Rb2TeSeS4 (P1, triclinic) was studied in PBEsol, where its unit cell volume equals 243.1 Å³ and its number of atoms in the cell equals 8.

Within SevenNet-l3i5+D3(BJ) (machine-learned potential), Li2ZnGeS4 (Aem2, orthorhombic) is found to have a unit cell volume of 622.7 Å³ and a number of formula units Z of 4.

Within PBE+U, Sr3CoCrO6 (R-3c) is found to have a unit cell volume (hexagonal axes, 66 atoms) of 858.7 Å³.

Within PBE, rock salt indium(III) phosphide (Fm-3m, cubic) is found to have a unit cell volume (8 atoms) of 170.0 Å³ and a volume per atom of 21.25 Å³.

Ca4N2BrI (R-3m, rhombohedral) was studied in r2SCAN, where its unit cell volume (hexagonal axes, 24 atoms) equals 517.3 Å³.

TiMoN2 (R-3m) was studied in MACE-MPA-0 (machine-learned potential), where its unit cell volume (hexagonal axes) equals 118.9 Å³ and its number of formula units Z equals 3.

Within r2SCAN, Zr2NbGa2 (P4/mbm, tetragonal) is found to have a unit cell volume (Z = 2) of 189.3 Å³ and a volume per atom of 18.93 Å³.

Mn2Ni (Immm, orthorhombic) was studied in r2SCAN, where its unit cell volume (6 atoms) equals 78.42 Å³.

Sc2InN3 (P-3m1, trigonal) was studied in MACE-MPA-0 (machine-learned potential), where its unit cell volume equals 72.03 Å³ and its number of atoms in the cell equals 6.

Within PET-MAD-S 1.6 (machine-learned potential), CdZnSSe (P3m1, trigonal) is found to have a unit cell volume of 192.0 Å³, a number of formula units Z of 2 and a volume per atom of 24.00 Å³.

MoBC (P63mc, hexagonal) was studied in r2SCAN, where its unit cell volume equals 53.16 Å³ and its number of formula units Z equals 2.

Within HSE06, Ir2Ag (I4/mmm, tetragonal) is found to have a unit cell volume (Z = 2) of 91.42 Å³.

Within r2SCAN, LiIrSi2O6 (R3, rhombohedral) is found to have a unit cell volume (hexagonal axes) of 256.9 Å³, a number of formula units Z of 3 and a volume per atom of 8.562 Å³.

Within r2SCAN+D3(BJ), MgSnCl6 (R-3, rhombohedral) is found to have a unit cell volume (hexagonal axes) of 556.8 Å³ and a number of formula units Z of 3.

Within PBEsol, Al4N2PAs (Pmm2) is found to have a unit cell volume of 121.0 Å³ and a number of formula units Z of 1.

Y2CrMoCSi2 (Cm, monoclinic) was studied in r2SCAN, where its unit cell volume equals 234.0 Å³ and its number of formula units Z equals 2.